r2SCAN+rVV10 predicts that orthorhombic Fe3C(010) with a hexagonal Ru(0001) overlayer has a W_sep of 4.88 J m⁻², a closest atomic contact across the interface of 2.42 Å and a work function difference (film minus the substrate) of 0.89 eV.